Computed values

[BEEF-vdW] SiTe2 in C2/c: unit-cell volume = 471.4 Å³, number of formula units Z = 4
[DFT (PBEsol)] CaLa2Nb2O9 in #139: unit cell volume = 380.3 Å³, number of formula units Z = 2, volume per atom = 13.58 Å³